Calculated properties

Bi14O34S5 [C2]; hybrid DFT (HSE06); calculated band gap 2.09 eV